Simulation summary

Within r2SCAN, amorphous Fe68B12Ni12C8 (remark: a learned potential made the glass; this method failed its lab check) is found to have a phonon thermal conductivity at 300 K of 0.91 W m⁻¹ K⁻¹.